- Sc4MnPt5 (P4/mmm): r²SCAN states at the Fermi level 0.46 per eV per atom
- InSb2O6 (P42/mnm): r²SCAN+rVV10 width of the clear window above the lowest plasmon 1.26 eV, width of the hyperbolic range of photon energy 0.00 eV, chroma C* 16, lightness L* 28, redness a* -4, yellowness b* -16
- Sr2In6Sn (P-3m1): r²SCAN (remark: metallic, and in good metals electrons carry most of the heat) bulk over shear modulus 2.74, longitudinal sound speed 3.11 km/s, transverse sound speed 1.54 km/s, mean sound speed 1.73 km/s, Debye temperature 168 K, minimum lattice thermal conductivity 0.37 W/(m K)
- KSiC11NF6 (Pm): r²SCAN+rVV10 density 2.41 g/cm³, energy above competing phases 46 meV/atom, cohesive energy 6.32 eV/atom
- YRhPtIn (F-43m): r²SCAN unscreened plasma energy of free electrons 5.87 eV, lowest plasmon 12.70 eV, plasmonic quality −ε1/ε2 at 633 nm 0.22, sunlight absorbed by an opaque piece 39 %, daylight through a 10 nm film 38 %, mean interband ε2 from 800 to 2500 nm 20
- Zr6CoZn5 (Immm): r²SCAN states at the Fermi level 0.53 per eV per atom
- NiPt3B2 (C2/m): r²SCAN states at the Fermi level per eV per atom of its element (Ni 3d) 0.35, states at the Fermi level per eV per atom of its element (Pt 5d) 0.23, states at the Fermi level per eV per atom of its element (B 2p) 0.15
- NiPt5Se12 (C2/m): r²SCAN+rVV10 nearest neighbours (Ni–Se) 2.41 Å, nearest neighbours (Pt–Se) 2.50 Å
- LiCuSn2Cl6 (R3): r²SCAN+rVV10 formation energy -1.24 eV per atom
- Cd2Hg2S3Te (Pm), neutral Cd on the Hg site (next to 3 S and 1 Te), 32-atom cell: r²SCAN0 calculated widest gap near the Fermi level 1.474 eV, calculated gap between filled and empty levels 1.474 eV
- Ag2ZnGeSe4 (I-42m): HSE06 magnetic moment 0.00 μB per atom
- YMg7Cu5 (Imm2): r²SCAN field gradient Vzz (Y) 1.14 ×10²¹ V/m², field gradient's asymmetry (Y) 0.70
- Tl2InNpBr8 (P2/m): r²SCAN+U energy above hull 75 meV/atom, density 5.18 g/cm³
- TiFePd2 (P4/mmm): r²SCAN electrons per atom (filled shells, Ti 3d) 2.8, band centre from the Fermi level (filled shells, Ti 3d) -2.37 eV, electrons per atom (filled shells, Fe 3d) 6.6, band centre from the Fermi level (filled shells, Fe 3d) -2.95 eV, electrons per atom (filled shells, Pd 4d) 9.3, band centre from the Fermi level (filled shells, Pd 4d) -3.91 eV
- Ca2YAg (P4mm): r²SCAN width of hyperbolic range 0.00 eV, mean interband ε2 from 800 to 2500 nm 37
- La3BiO3 (C2/m), (20-3) surface plane: r²SCAN (remark: may be polar) surface energy 0.81 J/m²
- ZrSnTe4 (Cmc21), p-type carriers: HSE06 + SOC highest power factor over relaxation time (300 K) 2.6 ×10¹⁰ W/(m K² s), highest power factor over relaxation time (600 K) 6.9 ×10¹⁰ W/(m K² s), highest power factor over relaxation time (900 K) 12 ×10¹⁰ W/(m K² s)
- Rb3NaSc2Cl9 (P-3m1): HSE06 calculated band gap 0.00 eV
- Li2CdTe2 (P21/m), at 0.5 GPa: r²SCAN+rVV10 electron effective mass 0.33 electron masses
- T′-Nd2CuO4 (I4/mmm): r²SCAN+U net moment without 4f moments 0.00 μB per formula unit
- Ti4IrZn3 (P4/mmm): r²SCAN electrons per atom (filled shells, Ti 3d) 3.1, band centre from the Fermi level (filled shells, Ti 3d) -1.97 eV, electrons per atom (filled shells, Ir 5d) 8.0, band centre from the Fermi level (filled shells, Ir 5d) -3.76 eV, electrons per atom (filled shells, Zn 3d) 9.9, band centre from the Fermi level (filled shells, Zn 3d) -7.63 eV
- HgFe(SCN)4 (I-4): r²SCAN hole mass (in the ab plane) 4.1 m_e, hole mass (along c) 22 m_e
- SrCuTeO6 (P-31c): BEEF-vdW formation energy -1.31 eV per atom
- Pr2HgO2 (I4/mmm): r²SCAN formation energy -2.55 eV per atom